Simulation summary

Calculations on trigonal Cr₂Se₅W [P3̄] with r2SCAN+rVV10 yield a unit cell volume of 1318 Å³ and a number of formula units Z of 8.